Simulation summary

crystal  symmetry  case  theory  remark  formation energy [eV per atom]  lab value
KBaPS4  Pnma  -  r²SCAN  -  -1.4  -
beryllium mercury sulfide BeHg3S4  P-43m  -  r²SCAN  doubtful: two programs disagree under PBEsol  -0.4  -
Cu3CS4  I-42m  -  r²SCAN  -  -0.1  -
Pd6AgAlGa  Fmm2  -  vdW-DF-cx  doubtful: it includes the strain energy of another functional's geometry  -0.5  -
rubidium aluminate  Fd-3m  -  r²SCAN  -  -2.8  -
NiCu4Al5 intermetallic  C2/m  -  r²SCAN  -  -0.3  -
potassium sodium scandium selenide KNa2Sc3Se6  Cm  -  LAK  doubtful: it includes the strain energy of another functional's geometry  -1.7  -
Hf2Co3Ru  R-3m  -  r²SCAN  -  -0.3  -
thallium gallium titanium chloride Tl2GaTiCl6  P-1  -  r2SCAN+U+rVV10  -  -1.4  -
LaGaOS2  Pbcm  -  HSE  -  -2.1  -
MgAu2Sn intermetallic  Cmcm  -  r²SCAN  -  -0.3  -
ordered Sr0.5Ca0.5La7  P4/mmm  -  r²SCAN  -  0.0  -
CaTi2Rh2 intermetallic  I4/mmm  -  r²SCAN  -  -0.6  -
Sr2Mn2CuAs2O2  I-4m2  -  r²SCAN  -  -1.6  -
sodium niobate  I41  -  r²SCAN  -  -2.5  NaNbO3 (orthorhombic, Pbcm): formation enthalpy = -2.668 eV/atom (298 K)
Sc5SiTe5  C2/m  -  GGA-PBEsol  -  -1.2  -
Ac4Bi2O  I4/mmm  -  r²SCAN  -  -1.4  -
Zr3PSe3  P21/m  -  r²SCAN  -  -1.6  -
Ta0.75Au0.25  Im-3m  random alloy  r²SCAN  -  0.0  -
La4N2Se3  C2/m  -  r2SCAN+rVV10  -  -2.1  -
NH4Ho(SO4)2·H2O  P21/c  -  r²SCAN  -  -1.6  -
BC  Fm-3m  -  r²SCAN  -  1.5  -
InB3Sb2As2  R3m  -  r²SCAN  -  0.2  -
C18H18N2O  P-1  -  r2SCAN+rVV10  -  -0.1  -